First-principles data

Lu11Ag9F42 [P-6] by HSE06 → volume of the conventional unit cell 793.6 Å³, number of atoms in the cell 62, volume per atom 12.80 Å³
L12 Fe3Ni [Pm-3m] by PBE → unit cell volume (4 atoms) 46.48 Å³
RhPtAl2 [P4/mmm] by PW91 → cell volume V (4 atoms) 56.88 Å³
HfPtS₄ [P2/m] by PET-OMat-S+D3(BJ) (machine-learned potential) → unit-cell volume (Z = 1) 119.6 Å³, volume per atom 19.93 Å³
PdSi₃Ti₂ [C222] by PBE → unit cell volume 353.4 Å³, number of atoms in the cell 24
BaCoFeP₂ [F222] by SevenNet-l3i5 (machine-learned potential) → unit cell volume (60 atoms) 1080 Å³
InGa3N4 [Cm] by PBEsol → unit-cell volume 197.4 Å³, number of formula units Z 2
HNaO [Cm] by r2SCAN+rVV10 → conventional cell volume 57.42 Å³, number of formula units Z 2
SrMgAg2In2 [P-3m1] by HSE06 → volume of the unit cell 151.5 Å³, number of formula units Z 1, volume per atom 25.25 Å³
B₂CLaNi₂ [I4/mmm] by BLYP → unit cell volume 147.8 Å³, number of atoms in the cell 12
AsGa₂P [P2₁/m] by LDA → cell volume V 170.6 Å³, number of formula units Z 2
AgIn [P6/mmm] by MS1 → unit cell volume 134.7 Å³, number of atoms in the cell 6
B₂Ga₅InSb₈ [R3m] by r2SCAN → unit cell volume (hexagonal axes) 1290 Å³, number of formula units Z 3, volume per atom 26.87 Å³
GaSe₂Tl [I222] by PET-OMat-S (machine-learned potential) → unit-cell volume (Z = 4) 441.7 Å³
Mo₅NbTi₃ [Imm2] by PET-MAD-S 1.6 (machine-learned potential) → unit cell volume 292.4 Å³, number of formula units Z 2
chalcopyrite AgGaTe₂ by HSE06 → unit-cell volume 494.2 Å³, number of formula units Z 4